DFT results

formula  space group  method  result
Pd3Hf  Pm-3m  r2SCAN meta-GGA  volume of the conventional unit cell (4 atoms) 63.08 Å³; volume per atom 15.77 Å³
MgNi4O8  R-3m  r²SCAN+U  conventional cell volume (hexagonal axes, 39 atoms) 404.8 Å³
In9Mg  P-6m2  r²SCAN+rVV10  unit cell volume (10 atoms) 253.0 Å³
Al2AgZr  P4/mmm  r2SCAN meta-GGA  volume of the unit cell 70.58 Å³; number of formula units Z 1; volume per atom 17.64 Å³